Calculations on Nb3Tc (P4/mmm) with r²SCAN yield a ρ<sub>calc</sub> of 9.22 g/cm³, a formation energy with respect to competing phases of 5 meV per atom, a crystal binding energy relative to isolated atoms of 6.62 eV atom⁻¹ and a density of states at the Fermi level of 0.58 per eV per atom.

Calculations on anti-CdI2-type dititanium monoxide (No. 164) (ε_[1-100] = -2%, uniaxial) with MS0 yield a near-Fermi-level density of states (DOS, window half-width ≈ 0.2 eV) of 0.329 states/eV per atom, a ⟨v<sub>F</sub>⟩ of 4.288 10⁵ m/s, a strain energy per atom of 5.129 meV per atom and a σ<sub>uniaxial</sub> (tensile > 0) of -6.365 GPa.

Calculations on BaNiO2 (P3121) (spins up-up-down) with mBEEF yield a magnetization M of 0.17 μB/atom.

With PBEsol+DMFT at 600 K with a fixed double counting, paramagnetic, we obtain for Fe9ZnGe2 (P-3m1) (double counting: fixed, bands: pbesol, kelvin: 600) a paramagnetic DMFT band gap of 0.0 eV, a largest screened local moment along one axis from paramagnetic DMFT of 2.40 μ_B and a highest DMFT-calculated instantaneous local moment along the quantization axis of 2.65 μ_B.

Calculations on monoclinic Ca<sub>3</sub>Pd<sub>4</sub>Sn<sub>7</sub> (No. 12) with r²SCAN yield a density of states at the Fermi level with spin-orbit coupling of 0.41 per eV per atom.

With r²SCAN, we obtain for a neutral oxygen vacancy (VO) in tetragonal Ag<sub>6</sub>SiO<sub>4</sub>(SO<sub>4</sub>) (No. 141) (Wyck. 16h, x/a = 0, y/b = 0.07, z/c = 0.42, O-rich chemical potentials) an unrelaxed defect formation energy of 2.97 eV and a change in total magnetic moment of 0.0 μ_B.

With r²SCAN, we obtain for orthorhombic Sr<sub>6</sub>PtAu<sub>2</sub> (No. 58) a density of states at the Fermi level with spin-orbit coupling of 0.38 per eV per atom.

Calculations on rhombohedral Li<sub>7</sub>AmO<sub>6</sub> (No. 146) with r²SCAN yield a computed minimum direct energy gap of 1.33 eV and a computed E<sub>g</sub> (with SOC) of 1.17 eV.

Calculations on cubic Sc<sub>6</sub>Mg<sub>2</sub>N (No. 225) with r²SCAN yield a v<sub>F</sub> (rms) of 2.00 10⁵ m/s, an ω<sub>p</sub> (E ∥ a) of 1.81 eV, a plasma frequency along the b axis of 1.81 eV and a plasma frequency for light polarized along c of 1.81 eV.

Calculations on tetragonal Sc<sub>2</sub>VAuN (No. 123) with r2SCAN+SOC yield a μ<sub>orb</sub> of V (spins ∥ c) of -0.015 μ_B and a μ<sub>orb</sub> of V (spins ∥ b) of -0.062 μ_B.

Calculations on glassy Si<sub>0.95</sub>Mg<sub>0.05</sub>O<sub>1.52</sub>N<sub>0.29</sub> with r²SCAN (remark: a learned potential made the glass) yield a low-frequency dielectric constant of 4.72.

With r²SCAN, we obtain for cubic PuPt<sub>4</sub>Au (No. 216) a spontaneous magnetization of 0.47 T and a spin polarization of the density of states at the Fermi level of 46 %.

Calculations on amorphous Sb32Si13Te55 with r2SCAN+rVV10 (remark: a learned potential made the glass) yield a clamped-ion relative permittivity of 15.3 and an ε<sub>s</sub> of 31.5.

With r²SCAN, we obtain for the (101) face of tetragonal Fe<sub>5</sub>B<sub>3</sub> (No. 140) (a half layer of B termination above Fe, B and Fe) a WF of 4.59 eV.

With LDA, we obtain for GaAl2P3 (Cc) a volume of 20.1 Å^3/atom.

Calculations on trigonal silver aluminium diselenide (No. 156) (ε_[1-100] = -0.75%, uniaxial) with HSE06 yield a lattice parameter a of 3.704 Å, a lattice parameter c of 7.155 Å, a ρ<sub>calc</sub> of 5.690 g/cm³, an average nearest-neighbor distance ⟨d<sub>NN</sub>⟩ of 2.539 Å, a shortest Al–X distance (X in the first shell) of 2.508 Å and a maximum distance from Al to its first-shell neighbors of 2.618 Å. Experimentally, unstrained AgAlSe2 (chalcopyrite, I-42d) has a density of 5.07 g/cm³ (X-ray).

Calculations on tetragonal V<sub>2</sub>RhGa (No. 139) with r²SCAN yield a number of electrons in occupied 3d states per V atom of 3.9, an occupied V 3d band centre relative to E<sub>F</sub> of -1.62 eV, a number of electrons in occupied 4d states per Rh atom of 8.3, an occupied Rh 4d band centre relative to E<sub>F</sub> of -3.26 eV, a number of electrons in occupied 4s states per Ga atom of 1.1 and an occupied Ga 4s band centre relative to E<sub>F</sub> of -7.52 eV.

With r²SCAN, we obtain for the (001) face of orthorhombic FeCoB<sub>2</sub> (No. 38) (Fe termination above B) a WF of 4.36 eV.

With a dielectric-dependent hybrid+SOC, we obtain for the KTa<sub>x</sub>Nb<sub>1−x</sub>O<sub>3</sub> (x = 0.5)/Na<sub>0.5</sub>Ag<sub>0.5</sub>Nb<sub>0.5</sub>Sb<sub>0.5</sub>O<sub>3</sub> interface, (001) orientation, at the in-plane lattice constant of KTa<sub>0.5</sub>Nb<sub>0.5</sub>O<sub>3</sub> a valence band offset ΔE<sub>v</sub> (positive if lower in Na<sub>0.5</sub>Ag<sub>0.5</sub>Nb<sub>0.5</sub>Sb<sub>0.5</sub>O<sub>3</sub>) of -0.380 eV, a computed band gap of KTa<sub>0.5</sub>Nb<sub>0.5</sub>O<sub>3</sub> of 3.288 eV and a computed band gap of Na<sub>0.5</sub>Ag<sub>0.5</sub>Nb<sub>0.5</sub>Sb<sub>0.5</sub>O<sub>3</sub> of 3.308 eV.

Calculations on Ag2ZnAuF6 (P-1) with r²SCAN yield a magnetization M of 0.00 μB/atom.

Calculations on tetragonal TaPt<sub>3</sub>Zn<sub>2</sub> (No. 123) with PET-OMat-S (machine-learned potential) yield a wavenumber of the lowest-lying optical phonon at the Brillouin zone centre (negative if imaginary) of 54.49 1/cm.

Calculations on maricite sodium cobalt(II) phosphate with HSE06 yield a computed minimum direct energy gap of 4.96 eV.

With r²SCAN, we obtain for the carbon-germanium pair (CSi–GeSi) in beta-trisilicon tetranitride (No. 176) an association energy (positive = bound) for C<sub>Si</sub> (q = +1) + Ge<sub>Si</sub> (q = 0) -> (C<sub>Si</sub>–Ge<sub>Si</sub>) (q = +1) of 0.26 eV, an association energy (positive = bound) for C<sub>Si</sub> (q = 0) + Ge<sub>Si</sub> (q = 0) -> (C<sub>Si</sub>–Ge<sub>Si</sub>) (q = 0) of 0.15 eV, an association energy (positive = bound) for C<sub>Si</sub> (q = -1) + Ge<sub>Si</sub> (q = 0) -> (C<sub>Si</sub>–Ge<sub>Si</sub>) (q = -1) of 0.34 eV and an association energy (positive = bound) for C<sub>Si</sub> (q = -2) + Ge<sub>Si</sub> (q = 0) -> (C<sub>Si</sub>–Ge<sub>Si</sub>) (q = -2) of 0.37 eV.

With r2SCAN+rVV10 with HSE06 band edges, we obtain for promethium incorporated on the bismuth sublattice (PmBi) in orthorhombic Bi<sub>3</sub>GaS<sub>6</sub> (No. 36) (at (0.19, 0.4, 0.07) on the 8b Wyckoff position) (remark: further charges may be stable; Its formation energy is below zero at every Fermi level, so either the crystal takes up this defect in bulk, or a competing phase that would limit it isn't listed) an emission FWHM at room temperature for electron capture in charge state +3 of 0.37 eV.

With r2SCAN with HSE06 band edges, we obtain for chlorine incorporated on the oxygen sublattice (ClO) in orthorhombic aluminium molybdate (No. 60) (Wyckoff 8d, x = 0.17, y = 0.14, z = 0.19, optimal growth conditions for forming this defect) (remark: further charges may be stable) a midgap formation energy of 1.18 eV.

With r²SCAN, we obtain for V3W2 (P42/mnm) a volume of 14.5 Å^3/atom.

Calculations on orthorhombic La<sub>2</sub>AgGaS<sub>5</sub> (No. 36) with r2SCAN shifted to the HSE06 gap yield a computed onset energy in excess of the band gap E<sub>g</sub> of 0.11 eV, a threshold energy for direct absorption of 10 per micrometer of 3.40 eV, a direct absorption coefficient at 589 nm of 0.00 per μm and an ideal solar cell efficiency η (thickness L = 0.5 μm, direct absorption) of 16.6 %.

Calculations on tetragonal ScNb<sub>2</sub>Al<sub>4</sub> (No. 139) with GGA-PBEsol yield a second-order elastic constant C<sub>33</sub> of 204.1 GPa, a second-order elastic constant C<sub>44</sub> of 85.16 GPa, a ν<sub>VRH</sub> of 0.231, a longitudinal wave velocity of the polycrystalline aggregate of 7.068 km/s, a polycrystalline shear wave velocity of 4.179 km/s and a Debye temperature derived from elastic moduli of 530.5 K.

With r²SCAN, we obtain for hexagonal HfTaCS (No. 187) a formation enthalpy of -1.19 eV atom⁻¹.

With r2SCAN+U and HSE06, we obtain for tetragonal GaCrTaO<sub>6</sub> (No. 102) (remark: has imaginary modes) an electronic dielectric constant of 5.83, a refractive index of 2.41, a birefringence of 0.015, a normal-incidence reflectivity from ε<sub>∞</sub> of 0.172, an electronic polarisability of 13.7 Å³ per formula unit and a highest LO frequency of the IR-active modes of 840 1/cm.

With r2SCAN+rVV10, we obtain for triclinic C<sub>15</sub>H<sub>26</sub>Br<sub>2</sub>N<sub>2</sub>Zn (No. 1) a number of electrons in occupied 2p states per C atom of 3.0, an occupied C 2p band center relative to the valence band maximum of -4.63 eV, a number of electrons in occupied 4p states per Br atom of 5.7 and an occupied Br 4p band center relative to the valence band maximum of -1.01 eV.

With r²SCAN, we obtain for orthorhombic BeZn<sub>3</sub>Se<sub>2</sub>Te<sub>2</sub> (No. 25) a conduction-band effective mass of 0.15 m0.